First-principles data

PET-MAD-S 1.6 (machine-learned potential) predicts that trigonal Nb2WCN2 (P3m1, no. 156) has a lowest q = 0 optical phonon frequency ν_opt (minus sign if imaginary) of 140.7 cm-1.
DFT (r2SCAN) predicts that trigonal HfZrCAs (P3m1, no. 156) has a lowest q = 0 optical phonon frequency ν_opt (minus sign if imaginary) of 143.4 cm-1, a phonon contribution to the basal-plane electrical resistivity at 300 K of 91.13 micro-ohm cm, a phonon-limited resistivity along the c axis at 300 K of 192.0 micro-ohm cm, a λ of 1.228 and a mean free path of electrons at 300 K of 1.794 nm.
PET-MAD-S 1.6+D3(BJ) (machine-learned potential) gives trigonal Mg3Sb2 (-1% uniaxial strain parallel to [11-20]) a lowest q = 0 optical phonon frequency ν_opt (minus sign if imaginary) of 79.98 cm-1.
DFT (PBEsol) gives YTaO4 (I-4m2) a lowest q = 0 optical phonon frequency ν_opt (minus sign if imaginary) of 12.55 cm-1.
DFT (PBEsol) gives rhombohedral B2AsSb (R3m, no. 160) (external pressure of 2 GPa) a lowest q = 0 optical phonon frequency ν_opt (minus sign if imaginary) of 109.4 cm-1, a mean κ_lat (T = 300 K) of 306.3 W m-1 K-1, a phonon thermal conductivity perpendicular to the c-axis at 300 K of 357.7 W m-1 K-1, a lattice thermal conductivity parallel to c (300 K) of 203.3 W m-1 K-1 and an average lattice thermal conductivity of the isotopically pure crystal at 300 K of 381.0 W m-1 K-1.
PET-OMat-S+D3(BJ) (machine-learned potential) gives tetragonal AgZnPS4 (I-4, no. 82) a lowest q = 0 optical phonon frequency ν_opt (minus sign if imaginary) of 53.47 cm-1, a mean κ_lat (T = 300 K) of 1.822 W m-1 K-1, a phonon thermal conductivity perpendicular to the c-axis at 300 K of 1.777 W m-1 K-1, a lattice thermal conductivity parallel to c (300 K) of 1.913 W m-1 K-1 and an average lattice thermal conductivity of the isotopically pure crystal at 300 K of 1.831 W m-1 K-1.
PET-OMat-S (machine-learned potential) gives hexagonal close-packed Y a lowest q = 0 optical phonon frequency ν_opt (minus sign if imaginary) of 77.23 cm-1.
DFT (PBE) gives cubic NiSi2 (Fm-3m, no. 225) a lowest q = 0 optical phonon frequency ν_opt (minus sign if imaginary) of 296.1 cm-1.
DFT (PBEsol) predicts that LuBr2 (Fm-3m) has a lowest q = 0 optical phonon frequency ν_opt (minus sign if imaginary) of 110.5 cm-1.
PBEsol+D3 predicts that hexagonal Li3P (P63/mmc) (+2% biaxial strain in the (0001) plane, other dimensions held) has a lowest q = 0 optical phonon frequency ν_opt (minus sign if imaginary) of 123.0 cm-1.
DFT (PBEsol) predicts that YSc2AlN4 (I4/mmm) has a lowest q = 0 optical phonon frequency ν_opt (minus sign if imaginary) of -223.7 cm-1.
DFT (LDA) predicts that alpha-GeTe (R3m) (+3% biaxial strain in the (11-20) plane) has a lowest q = 0 optical phonon frequency ν_opt (minus sign if imaginary) of 74.16 cm-1.
DFT (PBEsol) gives trigonal In2AlAs2Sb (P3m1, no. 156) (-2.4% (0001) biaxial strain, out-of-plane dimension fixed) a lowest q = 0 optical phonon frequency ν_opt (minus sign if imaginary) of 29.13 cm-1.
DFT (LDA) gives cubic Li2AgAl (F-43m, no. 216) a lowest q = 0 optical phonon frequency ν_opt (minus sign if imaginary) of 190.0 cm-1.
DFT (PBEsol) predicts that Al2PAs (P3m1) (-2.4% biaxial strain in the (11-20) plane) has a lowest q = 0 optical phonon frequency ν_opt (minus sign if imaginary) of 74.50 cm-1, a mean κ_lat (T = 300 K) of 40.88 W m-1 K-1, a phonon thermal conductivity perpendicular to the c-axis at 300 K of 45.30 W m-1 K-1, a lattice thermal conductivity parallel to c (300 K) of 32.05 W m-1 K-1 and an average lattice thermal conductivity of the isotopically pure crystal at 300 K of 40.88 W m-1 K-1.
DFT (PBEsol) predicts that tetragonal RbSe2 (I4/mmm, no. 139) has a lowest q = 0 optical phonon frequency ν_opt (minus sign if imaginary) of 54.77 cm-1.
MACE-MPA-0 (machine-learned potential) predicts that tetragonal Ca2InTaO6 (I4/m, no. 87) has a lowest q = 0 optical phonon frequency ν_opt (minus sign if imaginary) of -162.8 cm-1.
DFT (PBE) gives tetragonal Al3PAs2 (I-4m2, no. 119) a lowest q = 0 optical phonon frequency ν_opt (minus sign if imaginary) of 93.72 cm-1.
MACE-MPA-0 (machine-learned potential) gives trigonal CaGaSiH (P3m1, no. 156) ((0001) plane strained biaxially by +1.5%) a lowest q = 0 optical phonon frequency ν_opt (minus sign if imaginary) of 140.1 cm-1.
PET-MAD-S 1.6 (machine-learned potential) gives tetragonal Al4AsBi3 (P-4m2, no. 115) a lowest q = 0 optical phonon frequency ν_opt (minus sign if imaginary) of 47.37 cm-1.
DFT (PBEsol) predicts that trigonal HfTiCN (P3m1, no. 156) has a lowest q = 0 optical phonon frequency ν_opt (minus sign if imaginary) of 197.1 cm-1, a phonon contribution to the basal-plane electrical resistivity at 300 K of 43.85 micro-ohm cm, a phonon-limited resistivity along the c axis at 300 K of 22.38 micro-ohm cm, a λ of 0.655 and a mean free path of electrons at 300 K of 4.412 nm.
DFT (PBEsol) predicts that RhAl3 (Pm-3m) has a lowest q = 0 optical phonon frequency ν_opt (minus sign if imaginary) of 140.3 cm-1.
PET-OMat-S (machine-learned potential) predicts that cubic ScPt2Sn (Fm-3m, no. 225) has a lowest q = 0 optical phonon frequency ν_opt (minus sign if imaginary) of 14.60 cm-1.
SevenNet-l3i5 (machine-learned potential) gives CuInS2 (R-3m) a lowest q = 0 optical phonon frequency ν_opt (minus sign if imaginary) of 39.24 cm-1.